Simulation summary

Q: What does DFT-PBE give for hexagonal Laves phase Os2Y?
A: The magnetic moment is 0.00 μB per formula unit.

Task: estimate the HSE06+D3 result for Mo7TeF48 [Immm].
Answer: magnetic moment 0.00 μB per formula unit

Task: estimate the DFT-r2SCAN result for Zn3AsON3 [Cm].
Answer: magnetic moment 0.00 μB per formula unit

Task: estimate the r2SCAN+rVV10 result for VMgS2 [P4/mmm].
Answer: magnetic moment 0.00 μB per formula unit

Q: What does DFT-r2SCAN give for SnCoAg2 [Fm-3m] (remark: another spin order may be lower)?
A: The magnetic moment is 1.75 μB per formula unit.

Task: estimate the DFT-r2SCAN result for NaLi2BO3 [Pmmn].
Answer: magnetic moment 0.00 μB per formula unit

Q: What does DFT-r2SCAN give for Hg2Mn4Ba3As4 [C2/m]?
A: The magnetic moment is 0.00 μB per formula unit.

Q: What does WC give for OsAl2 [Immm]?
A: The magnetic moment is 0.00 μB per formula unit.